Simulation summary

tetragonal Ca3LaGe8 (space group P-4m2, No. 115) was studied in PET-OMat-S (machine-learned potential), where its cell volume (Z = 1) equals 289.3 Å³. wurtzite MnO was studied in r²SCAN, where its unit-cell volume equals 51.40 Å³, its number of formula units Z equals 2 and its volume per atom equals 12.85 Å³. cubic Cu3IrCd8 (space group Pm-3m, No. 221) was studied in r2SCAN+SOC, where its unit cell volume equals 244.1 Å³ and its number of formula units Z equals 1. Within PBE, galena (PbS) (space group Fm-3m, No. 225) is found to have a conventional cell volume (8 atoms) of 216.8 Å³. Within r²SCAN, monoclinic La6Sn3O2 (space group C2/m, No. 12) is found to have a volume of the unit cell of 722.5 Å³, a number of atoms in the cell of 22 and a volume per atom of 32.84 Å³. Mg2CdS2Se (space group Cmc21) was studied in PBEsol, where its volume of the unit cell (Z = 4) equals 583.8 Å³. Within PBEsol, rhombohedral Ti3Te2Se (space group R32, No. 155) is found to have a unit cell volume (hexagonal axes) of 344.6 Å³ and a number of formula units Z of 3. trigonal SrZn2P2 (space group P-3m1, No. 164) was studied in LAK, where its volume of the conventional unit cell (Z = 1) equals 105.9 Å³.